Calculations on Ca3Cu2Si4 (C2/m) with DFT (r2SCAN) yield an average interband ε₂ between 800 and 2500 nm of 15.